Computed values

Compound & Space group & Theory & Result \\
\hline
NaPtF5 & C2/c & r2SCAN meta-GGA & average QTAIM charge of Na 0.92 e; average QTAIM charge of Pt 2.07 e; average QTAIM charge of F -0.60 e \\
Rb2Cu2ThTe4 & C2/m & r²SCAN+rVV10 & average QTAIM charge of Rb 0.78 e; average QTAIM charge of Cu 0.20 e; average QTAIM charge of Th 2.02 e; average QTAIM charge of Te -0.99 e \\
Zr3PdZn2 & P4mm & r2SCAN meta-GGA & average QTAIM charge of Zr 0.99 e; average QTAIM charge of Pd -1.13 e; average QTAIM charge of Zn -0.79 e \\
Ba6GaBr5 & C2/m & r²SCAN+rVV10 & average QTAIM charge of Ba 1.19 e; average QTAIM charge of Ga -2.26 e; average QTAIM charge of Br -0.98 e \\
CsRbPdBr4 & Pmmm & r²SCAN+rVV10 & average QTAIM charge of Cs 0.84 e; average QTAIM charge of Rb 0.85 e; average QTAIM charge of Pd 0.44 e; average QTAIM charge of Br -0.53 e \\
Na2PuZr2Se6 & C2/m & r²SCAN+rVV10 & average QTAIM charge of Na 0.86 e; average QTAIM charge of Pu 1.62 e; average QTAIM charge of Zr 1.98 e; average QTAIM charge of Se -1.22 e \\
TaCo4Au & F-43m & r2SCAN meta-GGA & average QTAIM charge of Ta 1.35 e; average QTAIM charge of Co -0.13 e; average QTAIM charge of Au -0.82 e \\
LaInGa2 & P4/mmm & r2SCAN meta-GGA & average QTAIM charge of La 1.24 e; average QTAIM charge of In -0.23 e; average QTAIM charge of Ga -0.51 e \\